r2SCAN gives Mg2Hg2RuO6 (C2/m) a field gradient Vzz (Mg) of 1.09 ×10²¹ V/m², a field gradient's asymmetry (Mg) of 0.47, a quadrupole coupling size (Mg) of 5.24 MHz, a highest NQR line (Mg) of 1.51 MHz, a field gradient Vzz (Ru) of -3.61 ×10²¹ V/m² and a field gradient's asymmetry (Ru) of 0.32. r2SCAN+rVV10 gives C12H12AgCuN3O7 (P-1) a nearest neighbours (Ag–N) of 2.08 Å. r2SCAN+U gives ZnMnWO6 (P42nm) a mean phonon frequency (Zn) of 174 cm-1, a mean phonon frequency (Mn) of 334 cm-1, a mean phonon frequency (W) of 184 cm-1 and a mean phonon frequency (O) of 468 cm-1. r2SCAN+rVV10 with HSE06 band edges gives a mercury vacancy defect (Vac_Hg) in orthorhombic Rb2Hg3S4 (Ibam) (at (0, 0.34, 0.25), Wyckoff 8g, synthesis conditions most conducive to this defect) (remark: further charges may be stable) a formation energy with Fermi level at valence band top (charge +3) of -1.10 eV, a formation energy with Fermi level at valence band top (charge +2) of -0.89 eV, a formation energy with Fermi level at valence band top (charge +1) of 0.26 eV, a formation energy with Fermi level at valence band top (charge 0) of 0.93 eV and a formation energy with Fermi level at valence band top (charge -2) of 3.83 eV. r2SCAN gives Sr3SF3 (R-3) an electron Frohlich coupling of 3.16, an electron polaron binding of 125 meV, an electron polaron mass of 2.9 m_e, a hole Frohlich coupling of 6.79 and a mean longitudinal polar phonon of 38 meV. HSE06 predicts that chlorine incorporated on the oxygen sublattice (Cl_O) in cubic niobium(II) oxide (NbO) (Pm-3m) (substitution level 1/12) has a density of states within about 0.4 eV of the Fermi level of 0.330 states/eV per atom. r2SCAN predicts that Fe6RhPd5 (Immm) has a net magnetic moment of 1.8 μB per atom. r2SCAN predicts that trigonal AgCuMgF6 (P-31c) has a mean electron effective mass of 9.00 electron masses.